Simulation summary

Formula; Space group; Theory; Remark; Photon energy at which the direct absorption coefficient reaches 1 μm⁻¹ [eV]; Calculated excess of the optical onset over the energy gap [eV]; Photon energy at which the direct absorption coefficient reaches 10 μm⁻¹ [eV]; Optical absorption coefficient for vertical transitions at a wavelength of 589 nm [per μm]; Ideal PCE at 0.5 μm absorber thickness (direct transitions only) [%]
CsLi2Ca2Br7; I4/mmm; r2SCAN+rVV10 shifted to the HSE06 gap; -; 5.96; 0.16; 6.27; 0.00; 0.0
anticotunnite Li2O; -; r2SCAN shifted to the HSE06 gap; -; 7.52; 0.04; 7.86; 0.00; 0.0
rubidium manganese bromide (Rb3Mn2Br7); I4/mmm, no. 139; r2SCAN+U+rVV10 shifted to the HSE06 gap; -; 4.82; 0.38; 5.08; 0.00; 0.0
cesium rubidium neptunium oxide (Cs4RbNp3O12); Immm, no. 71; r2SCAN shifted to the HSE06 gap; -; 4.11; 1.36; 4.54; 0.00; 0.3
thallium molybdenum fluoride (Tl2MoF5); C2/c, no. 15; r2SCAN+U shifted to the HSE06 gap; -; 3.46; 0.50; 4.99; 0.00; 1.8
monoclinic Lu2O3; C2/m, no. 12; r2SCAN shifted to the HSE06 gap; -; 5.81; 0.10; 6.41; 0.00; 0.0
SmGdO2Cl2; P4mm, no. 99; r2SCAN shifted to the HSE06 gap; 4f levels left out; 6.24; 0.03; 6.36; 0.00; 0.0
NdBO3; P-1; r2SCAN shifted to the HSE06 gap; 4f levels left out; 7.02; 0.23; 7.52; 0.00; 0.0
PbMgHgF6; P-31c; r2SCAN shifted to the HSE06 gap; -; 4.69; 0.30; 4.96; 0.00; 0.0
TlAs3O8; P-3, no. 147; r2SCAN shifted to the HSE06 gap; -; 4.59; 1.02; 4.70; 0.00; 0.0
cesium magnesium cadmium chloride (Cs3Mg2CdCl9); P-3m1, no. 164; r2SCAN+rVV10 shifted to the HSE06 gap; -; 4.92; 0.29; 7.36; 0.00; 0.0
RbInI4; R3c; r2SCAN shifted to the HSE06 gap with spin–orbit coupling; -; 3.22; 0.02; 3.51; 0.00; 2.6
CsK2Cd2Cl7; I4/mmm; r2SCAN+rVV10 shifted to the HSE06 gap; -; 4.43; 0.50; 5.98; 0.00; 0.0
C26H32Cl2MnN4O2; P-1, no. 2; r2SCAN+rVV10 shifted to the HSE06 gap; -; 4.04; 0.11; 5.02; 0.00; 0.0
Mn(HSO4)2; P2_1/c, no. 14; r2SCAN+U shifted to the HSE06 gap; -; 6.75; 0.39; 8.15; 0.00; 0.0
PdN2O2; R-3m, no. 166; r2SCAN+rVV10 shifted to the HSE06 gap; -; 3.50; 0.49; 3.55; 0.00; 1.1
C14H22O8P2S2; P-1, no. 2; r2SCAN+rVV10 shifted to the HSE06 gap; -; 3.97; 0.07; 3.98; 0.00; 0.0
C14H11N3S; C2; r2SCAN+rVV10 shifted to the HSE06 gap; -; 3.47; 0.12; 3.81; 0.00; 1.3
potassium actinium sulfide (KAcS2); R-3m, no. 166; r2SCAN+rVV10 shifted to the HSE06 gap; -; 3.92; 0.15; 4.05; 0.00; 0.1
strontium silver nickel fluoride (SrAg2NiF6); P2_1/c, no. 14; r2SCAN+U shifted to the HSE06 gap; -; 4.80; 0.81; 6.76; 0.00; 0.0
C12H10N2NiO4; C2/c, no. 15; r2SCAN+rVV10 shifted to the HSE06 gap; -; 4.69; 0.50; 4.82; 0.00; 0.0
Yb3P6O6N8; P-3, no. 147; r2SCAN shifted to the HSE06 gap; -; 3.57; 0.42; 4.75; 0.00; 1.2
SrGaPaO5; C2/c; r2SCAN shifted to the HSE06 gap; -; 5.78; 0.39; 6.17; 0.00; 0.0
sodium lithium indium bromide (NaLi2InBr6); R3, no. 146; r2SCAN+rVV10 shifted to the HSE06 gap; -; 3.89; 0.03; 4.19; 0.00; 0.1